According to r2SCAN+rVV10 with HSE06 band edges, a trigonal SrMg$_{2}$As$_{2}$(0001)/tetragonal TlSe(110) heterostructure has a ΔE$_{v}$ (SrMg$_{2}$As$_{2}$ relative to TlSe) of 0.15 eV and a ΔE$_{c}$ (SrMg$_{2}$As$_{2}$ relative to TlSe) of 1.49 eV.
According to r2SCAN+rVV10 with HSE06 band edges, I-42d AgAlTe2(110) on I-42d CuInTe2(110), fit 3 (remark: this method missed its lab check) has a ΔE$_{v}$ (AgAlTe$_{2}$ relative to CuInTe$_{2}$) of -0.45 eV and a ΔE$_{c}$ (AgAlTe$_{2}$ relative to CuInTe$_{2}$) of 0.68 eV.